compound	symmetry	method	bulk modulus [GPa]
copper tungsten telluride Cu<sub>2</sub>WTe<sub>4</sub>	No. 217	DFT (r2SCAN)	16
intermetallic FeCo<sub>3</sub>Al<sub>4</sub>	No. 123	DFT (r2SCAN)	163